| formula | space group | system | method | remark | calculated band gap [eV] |
|---|---|---|---|---|---|
| monoclinic Ga1 O6 Pa1 Sr2 | P2_1/c | - | HSE | - | 5.20 |
| wurtz-stannite Ag2HgGeS4 | Pmn2_1 | - | HSE | - | 1.37 |
| RaMgPH | P3m1 | - | DD-RSH-CAM | - | 2.78 |
| cubic Ni4 Pd1 Sc1 | F-43m | - | HSE | - | 0.00 |
| Ba6ZrO8 | Fm-3m | - | HSE | - | 4.00 |
| Te0.933O0.067 | P3_121 | substitutionally disordered alloy | HSE | The cell didn't keep the structure that is given, since its atoms moved up to 0.9 Å from their sites, so its values are those of a distorted form | 0.62 |
| trigonal Al1 Ba1 H1 Pb1 | P3m1 | - | HSE | - | 0.82 |
| TaVCo2Ni2Si6 | Pm | 2 + 2 superlattice | mBEEF | doubtful: the gap is so narrow that the bands may be crossed or inverted | 0.09 |